With DFT (r2SCAN), we obtain for a manganese substitutional in 2H-Ag (1 in 36) (remark: doubtful) a net μ_spin per cell of 4.667 μB.
Calculations on MnSnGeO₅ in C2/c with hybrid DFT (HSE06) yield a theoretical band gap of 3.2 eV.
Calculations on La₃Mg in Pm3̄m with DFT (r2SCAN) yield a ⟨ε_2^inter⟩ (800–2500 nm) of 42.
Calculations on CuMg₅O₆ in C2/m with DFT (r2SCAN) yield a F_vib(50 K) of 70 meV/atom, a F_vib(100 K) of 70 meV/atom, a F_vib(200 K) of 64 meV/atom, a F_vib(298 K) of 52 meV/atom, a F_vib(600 K) of -20 meV/atom and a F_vib(1000 K) of -172 meV/atom.